Calculated properties

Q: What does HSE06 give for Ca1 Na4 P2 in R-3m, #166?
A: The theoretical energy gap is 1.59 eV.

Q: What does HSE06 give for As2 Cd6 Sr1 in P4/mmm, #123 (at p = 3 GPa)?
A: The theoretical energy gap is 0.00 eV.

Q: What does HSE06 give for Co2 Mn5 O21 Sr9 in C2/c, #15?
A: The theoretical energy gap is 3.49 eV.

Task: estimate the HSE06 result for Ca5 N2 Sn3 Sr2 in Cmmm, #65.
Answer: theoretical energy gap 0.00 eV